F2 K5 O4 Tc1 in Amm2
functional: r2SCAN meta-GGA
formation energy: -2.1 eV/atom

Y8Au3Te4Se in R-3m
functional: r2SCAN+rVV10
selenium electric field gradient (Vzz): 3.34 ×10²¹ V/m²
quadrupole asymmetry parameter for selenium: 0.00

cadmium telluride in P3̄m1
functional: rev-vdW-DF2
mean NN distance: 2.853 angstrom
a-axis length: 4.627 angstrom
average distance from the Cd site to its 7 nearest neighbors: 3.097 angstrom

C12H13Br2OP in Cc
functional: r2SCAN+rVV10 shifted to the HSE06 gap
n(0): 1.79
electronic dielectric constant: 3.22
real refractive index (589 nm): 1.84
optical anisotropy Δn in the long-wavelength limit: 0.133
birefringence at 589 nm: 0.136
Abbe number: 24

YGa6 on InAs(001)
functional: r2SCAN meta-GGA
interfacial energy γ: 0.06 J m⁻²

a-Sb₂₅Ge₇Te₆₈
functional: r2SCAN+rVV10
remark: a learned potential made the glass
mass density ρm: 5.79 g/cm3

LaRhZn11 in P-1, neutral H interstitial, 26-atom cell, from the pure elements
functional: r2SCAN meta-GGA
defect formation energy: 0.2 eV

Mg3 Sc1 in Pm3̄m
functional: r2SCAN meta-GGA
interband ε2 at 0.5 eV: 64
interband ε2 at 0.75 eV: 58
interband ε2 at 1 eV: 44
interband ε2 at 1.25 eV: 26
interband ε2 at 1.5 eV: 15
interband ε2 at 2 eV: 11

O6 Ru1 Sr1 V1 in P3
functional: r2SCAN meta-GGA
15 component of the elastic stiffness tensor in Voigt notation: 19.3 GPa

Ca2 Ga2 Rh1 in C2/m
functional: r2SCAN meta-GGA
44 component of the elastic stiffness tensor in Voigt notation: 34.8 GPa
55 component of the elastic stiffness tensor in Voigt notation: 21.8 GPa
66 component of the elastic stiffness tensor in Voigt notation: 34.5 GPa
15 component of the elastic stiffness tensor in Voigt notation: -4.1 GPa
25 component of the elastic stiffness tensor in Voigt notation: 4.3 GPa
35 component of the elastic stiffness tensor in Voigt notation: -3.8 GPa

C1 N4 Ti5(011) slab in Immm, terminated by N over Ti, N, Ti, N, Ti and N
functional: r2SCAN meta-GGA
E_vac − EF: 3.8 eV

hexagonal Nb₅Ge₃
functional: r2SCAN meta-GGA
resistivity–mean free path product along the worst axis: 34.2 ×10⁻¹⁶ Ω m²

selenium dibromide in P4₂/mnm
functional: HSE06 hybrid DFT
computed electronic band gap: 1.9 eV

Bi3 S6 Sb1(101̄) slab in P2₁/m, terminated by S over Bi, from the bulk band edges
functional: r2SCAN+rVV10
surface electron affinity (EA): 4.5 eV

Au1 Sc1 Si1 in P2₁/m
functional: r2SCAN meta-GGA
formation energy: -0.8 eV/atom

Cd2 Se3 Zn1 in Imm2
functional: AMSET without the carriers' screening of phonons (r2SCAN's bands fitted to HSE06's, with spin-orbit coupling)
POP share of the total electron scattering rate at 900 K (pure crystal): 96 %
ratio of the maximum n-type power factor along the best axis to the worst-axis power factor at the same carrier concentration (AMSET, 900 K): 1.0
n-type PF_max at 900 K (AMSET, best axis): 4.9 μW/(cm K²)
n-type electrical conductivity from AMSET at a carrier density of 10¹⁹ cm⁻³ and T = 900 K: 127 S/cm
electron drift mobility μ computed using AMSET at a carrier density of 10¹⁹ cm⁻³ and 900 K: 79 cm²/(V s)

wurtzite beryllia, V_{Be}–F_{O} center
functional: r2SCAN meta-GGA
pairing energy (isolated defects minus complex) for F_{O}⁺¹ + V_{Be}⁺¹ -> (F_{O}-V_{Be})⁺²: 0.07 eV
pairing energy (isolated defects minus complex) for F_{O}⁺¹ + V_{Be}⁰ -> (F_{O}-V_{Be})⁺¹: 1.23 eV
pairing energy (isolated defects minus complex) for F_{O}⁺¹ + V_{Be}⁻¹ -> (F_{O}-V_{Be})⁰: 1.83 eV
pairing energy (isolated defects minus complex) for F_{O}⁺¹ + V_{Be}⁻² -> (F_{O}-V_{Be})⁻¹: 2.45 eV
pairing energy (isolated defects minus complex) for F_{O}⁻¹ + V_{Be}⁻² -> (F_{O}-V_{Be})⁻³: -0.15 eV

Ba2 Bi1 O6 Sb1 in R3̄
functional: r2SCAN meta-GGA
mean net atomic charge of Ba from Bader analysis: 1.59 e
mean net atomic charge of Bi from Bader analysis: 1.99 e
mean net atomic charge of Sb from Bader analysis: 3.00 e
mean net atomic charge of O from Bader analysis: -1.36 e

Ir1 Rh4 Ta5 in P4/mmm
functional: r2SCAN meta-GGA
tantalum 5d density of states at the Fermi energy per eV per tantalum atom: 0.86
rhodium 4d density of states at the Fermi energy per eV per rhodium atom: 0.37
iridium 5d density of states at the Fermi energy per eV per iridium atom: 0.33

Sn1 Te5 in P2/m
functional: r2SCAN meta-GGA
crystallographic density Dx: 6.33 g/cm3
energy relative to competing phases: 54 meV/atom
energy of cohesion: 2.47 eV/atom
DOS at the Fermi level: 0.39 per eV per atom

Ba₂CN₂H₂ in P3̄m1
functional: rMGGAC
orientationally averaged effective hole mass (harmonic average): 1.527 m_0

hexagonal Ca₅P₃O₁₂F(101̄1) with an orthorhombic Co₂Si(001) overlayer
functional: r2SCAN+rVV10
remark: this method failed a lab check: work of separation
work of separation per unit area: 0.81 J m⁻²

N1 P3 Se4 Y8 in R3̄m
functional: r2SCAN meta-GGA
reflectance at a wavelength of 450 nm: 25 %
reflectance at a wavelength of 550 nm: 15 %
reflectance at a wavelength of 633 nm: 16 %
reflectance at a wavelength of 650 nm: 19 %

moganite (silicon dioxide), +3% (100) biaxial strain, out-of-plane dimension fixed
functional: GGA-PBEsol
static dielectric constant ε0: 4
measured: unstrained SiO2 (amorphous, fused quartz): static permittivity = 3.9 (at 1 MHz)